Computed values

When Sr2Pt6BAs (I4mm) is calculated with DFT-r2SCAN, the elastic stiffness constant C11 is 196 GPa, the elastic stiffness constant C12 is 87.5 GPa, the elastic stiffness constant C13 is 104 GPa, the elastic stiffness constant C33 is 218 GPa, the elastic stiffness constant C44 is 49.6 GPa and the elastic stiffness constant C66 is 40.8 GPa.
When C10H12S4 (P-1) is calculated with r2SCAN+rVV10, the elastic stiffness constant C44 is 8.1 GPa, the elastic stiffness constant C55 is 16.0 GPa, the elastic stiffness constant C66 is 5.5 GPa, the elastic stiffness constant C14 is -3.5 GPa, the elastic stiffness constant C15 is 11.9 GPa and the elastic stiffness constant C16 is -5.0 GPa.
When La2PN (P2/c) is calculated with DFT-r2SCAN, the elastic stiffness constant C46 is 1.7 GPa.
When C8H8N2Na2O14U (P-1) is calculated with r2SCAN+U, the elastic stiffness constant C45 is -4.9 GPa, the elastic stiffness constant C46 is -2.9 GPa and the elastic stiffness constant C56 is 4.7 GPa.
When Ca2Hf7O16 (R-3) is calculated with DFT-r2SCAN, the elastic stiffness constant C11 is 327 GPa, the elastic stiffness constant C12 is 135 GPa, the elastic stiffness constant C13 is 127 GPa, the elastic stiffness constant C33 is 322 GPa, the elastic stiffness constant C44 is 107 GPa and the elastic stiffness constant C14 is 0.5 GPa.
When Ir1 Mg4 Ru1 Sn2 (P6̄m2) is calculated with DFT-r2SCAN, the elastic stiffness constant C11 is 188 GPa, the elastic stiffness constant C12 is 110 GPa, the elastic stiffness constant C13 is 46.9 GPa, the elastic stiffness constant C33 is 128 GPa and the elastic stiffness constant C44 is 36.0 GPa.
We ran r2SCAN+rVV10 on S4 Sr1 Y2 (Cmcm) and found that its elastic stiffness constant C11 is 140 GPa, its elastic stiffness constant C12 is 43.5 GPa, its elastic stiffness constant C13 is 37.1 GPa, its elastic stiffness constant C22 is 108 GPa, its elastic stiffness constant C23 is 55.2 GPa and its elastic stiffness constant C33 is 106 GPa.
When Ag1 In8 Pt6 (R3̄) is calculated with DFT-r2SCAN, the elastic stiffness constant C11 is 171 GPa, the elastic stiffness constant C12 is 101 GPa, the elastic stiffness constant C13 is 92.0 GPa, the elastic stiffness constant C33 is 212 GPa, the elastic stiffness constant C44 is 44.9 GPa and the elastic stiffness constant C14 is -0.3 GPa.
When CaCo4As12 (Im-3) is calculated with DFT-r2SCAN, the elastic stiffness constant C11 is 236 GPa, the elastic stiffness constant C12 is 55.6 GPa and the elastic stiffness constant C44 is 67.5 GPa.
When Al4 La1 Ni1 Pt2 (R3̄m) is calculated with DFT-r2SCAN, the elastic stiffness constant C11 is 226 GPa, the elastic stiffness constant C12 is 97.2 GPa, the elastic stiffness constant C13 is 62.3 GPa, the elastic stiffness constant C33 is 145 GPa, the elastic stiffness constant C44 is 40.2 GPa and the elastic stiffness constant C14 is -34.6 GPa.
We ran DFT-r2SCAN on Ag1 Al7 (Fm3̄m) and found that its elastic stiffness constant C11 is 143 GPa, its elastic stiffness constant C12 is 69.6 GPa and its elastic stiffness constant C44 is 54.6 GPa.
When BaCo2P4 (I4/mmm) is calculated with DFT-r2SCAN, the elastic stiffness constant C11 is 197 GPa, the elastic stiffness constant C12 is 72.6 GPa, the elastic stiffness constant C13 is 62.6 GPa, the elastic stiffness constant C33 is 196 GPa, the elastic stiffness constant C44 is 78.9 GPa and the elastic stiffness constant C66 is 51.1 GPa.
We ran r2SCAN+U on Ca1 F4 Ni1 (C2/c) and found that its elastic stiffness constant C11 is 151 GPa, its elastic stiffness constant C12 is 42.8 GPa, its elastic stiffness constant C13 is 70.0 GPa, its elastic stiffness constant C22 is 123 GPa, its elastic stiffness constant C23 is 65.6 GPa and its elastic stiffness constant C33 is 158 GPa.
We ran DFT-r2SCAN on Sc2ZrSnN (P4/mmm) and found that its elastic stiffness constant C11 is 198 GPa, its elastic stiffness constant C12 is 79.7 GPa, its elastic stiffness constant C13 is 101 GPa, its elastic stiffness constant C33 is 186 GPa, its elastic stiffness constant C44 is 48.0 GPa and its elastic stiffness constant C66 is 83.6 GPa.
When PdCuAg (Cmcm) is calculated with DFT-r2SCAN, the elastic stiffness constant C11 is 225 GPa, the elastic stiffness constant C12 is 88.3 GPa, the elastic stiffness constant C13 is 109 GPa, the elastic stiffness constant C22 is 212 GPa, the elastic stiffness constant C23 is 123 GPa and the elastic stiffness constant C33 is 204 GPa.
We ran r2SCAN+U on Mn3(P2O7)2 (P-1) and found that its elastic stiffness constant C45 is 13.4 GPa, its elastic stiffness constant C46 is 5.5 GPa and its elastic stiffness constant C56 is 10.4 GPa.